First-principles data

[HSE06] SrCuAsF (space group P4/nmm), +3.38% [100]/[001] shear strain: calculated energy band gap = 0.00 eV
[HSE06] MgHg4Se2Te3 (space group R3m), in the unit cell of MgCd4Se2Te3: calculated energy band gap = 0.00 eV
[r²SCAN] TiMoAuAl (space group Pmmm): calculated energy band gap = 0.00 eV
[r2SCAN+rVV10] Ba3Ta2S8 (space group P2/m): calculated energy band gap = 0.92 eV
[r2SCAN+D4] C28H24N2O4S4 (space group P-1), P = 1.5 GPa: calculated energy band gap = 1.03 eV
[HSE06] K3TlNp2O9 (space group P-3m1): calculated energy band gap = 2.90 eV
[HSE12s] BaIrO2 (space group Cmcm), (010) in-plane biaxial strain of +1%: calculated energy band gap = 0.00 eV
[HSEsol] MnCoRuSn (space group Pmmm): calculated energy band gap = 0.00 eV
[r2SCAN+U+rVV10] Na3In3CrBr8 (space group C2/m): calculated energy band gap = 1.28 eV
[HSE06] Cu4NiSn (space group C2): calculated energy band gap = 0.00 eV
[DD-r2SCANH with spin-orbit coupling] LaLuSe3 (space group Cmcm): calculated energy band gap = 1.36 eV
[HSE06] K3BrCl2F6 (space group C2/m): calculated energy band gap = 4.90 eV